Computed values

Ba5Al5Si (P-6m2, hexagonal) by r²SCAN => permittivity at 633 nm (ε1) 2.9, permittivity at 633 nm (ε2) 20
Zr3NiIr2Ga3 (P-62m, hexagonal) by r²SCAN => permittivity at 633 nm (ε1) 5.7, permittivity at 633 nm (ε2) 24
NH4AgBr3 (P-4m2, tetragonal) by r²SCAN => permittivity at 633 nm (ε1) -0.52, permittivity at 633 nm (ε2) 1.6
Rh3Pd2 (R-3m, rhombohedral) by r²SCAN => permittivity at 633 nm (ε1) -31, permittivity at 633 nm (ε2) 26
Cr2Ni9Zn (P4/mmm, tetragonal) by r²SCAN => permittivity at 633 nm (ε1) -18, permittivity at 633 nm (ε2) 36
BaPd6Ag6 (Immm) by r²SCAN => permittivity at 633 nm (ε1) -5.4, permittivity at 633 nm (ε2) 14
Ca3LaIn4 (R-3m, rhombohedral) by r²SCAN => permittivity at 633 nm (ε1) -6.9, permittivity at 633 nm (ε2) 21
CaRuPtGe2 (I-4m2, tetragonal) by r²SCAN => permittivity at 633 nm (ε1) 1.1, permittivity at 633 nm (ε2) 17
Cr3AlB4 (Pmmm, orthorhombic) by r²SCAN => permittivity at 633 nm (ε1) 4.9, permittivity at 633 nm (ε2) 19
HoFe2B2 (I4/mmm, tetragonal) by r²SCAN => permittivity at 633 nm (ε1) 4.5, permittivity at 633 nm (ε2) 19
D8₈ Mn5Si3 by r²SCAN => permittivity at 633 nm (ε1) 1.5, permittivity at 633 nm (ε2) 21
Pd5P (C2/m, monoclinic) by r²SCAN => permittivity at 633 nm (ε1) -7.0, permittivity at 633 nm (ε2) 17